Computed values

With r2SCAN meta-GGA, we obtain for AgAu3Sn3 (space group R-3) a shear modulus of 12.6 GPa, a Young's modulus of 35.6 GPa, a Poisson ratio of 0.41, a density of 10.6 g/cm³, a hydrostatic bulk modulus of 65.1 GPa and a universal anisotropy index of 3.5.